tetragonal TlS [#140]
functional: r2SCAN with spin–orbit coupling
remark: The undoped crystal's own electrons and holes change the coefficient by 10 μV/K or more up to 10¹⁸ per cm³ at 600 K and up to 10¹⁹ at 900 K, and the second set's often at heavier doping and lower temperature too. Those values, of which some even have their sign reversed, hang on the gap, and on giving electrons and holes the same relaxation time. r2SCAN usually makes a gap too narrow. HSE06 gives these bands a gap of 1.04 eV
ratio of electrical conductivity to relaxation time at room temperature without doping: 1.8e-05 ×10¹⁸ per Ω m s
ratio of electrical conductivity to relaxation time at 600 K without doping: 0.017 ×10¹⁸ per Ω m s
ratio of electrical conductivity to relaxation time at 900 K without doping: 0.21 ×10¹⁸ per Ω m s

rhombohedral AgBiSe2 [#166]
functional: HSE06 with spin–orbit coupling
ratio of electrical conductivity to relaxation time at room temperature without doping: 0.0018 ×10¹⁸ per Ω m s
ratio of electrical conductivity to relaxation time at 600 K without doping: 0.24 ×10¹⁸ per Ω m s
ratio of electrical conductivity to relaxation time at 900 K without doping: 1.6 ×10¹⁸ per Ω m s

anti-Ruddlesden–Popper Ca4As2O
functional: HSE06 with spin–orbit coupling
ratio of electrical conductivity to relaxation time at 900 K without doping: 4.1e-05 ×10¹⁸ per Ω m s